| compound | symmetry | method | remark | result |
|---|---|---|---|---|
| B2 LuPd | - | SCAN | - | magnetic moment 0.00 μB per formula unit |
| Co2Ga3 | P-3m1, trigonal | r²SCAN | the magnetic order is undecided | net magnetic moment 1.31 μB/formula unit |
| Fe2O3 | C2/m | r²SCAN+U | - | total spin moment per formula unit 2.5 μB |
| Re3OsN | P6_3mc, hexagonal | r²SCAN | - | magnetic moment 0.00 μB per formula unit |